First-principles data

r²SCAN run on orthorhombic FeLi3N2 (space group Ibam, No. 72), at 300 K finished: grain-interior phonon thermal conductivity parallel to a at 100 nm grain size = 8.7 W/m-K, intragranular κ_lat along the b axis (grain size 100 nm) = 4.8 W/m-K, grain-interior phonon thermal conductivity parallel to c at 100 nm grain size = 16 W/m-K
r²SCAN run on AuIn2SnBi (space group P3m1), (11-20) surface, 4.5 Å film (remark: doubtful) finished: near-Fermi-level density of states (DOS, window half-width ≈ 0.2 eV) = 0.410 states/eV per atom